Q: What does r2SCAN give for orthorhombic Mg$_{4}$NbRh$_{4}$Ga intermetallic (Amm2)?
A: The total magnetic moment per atom is 0.00 μB per atom.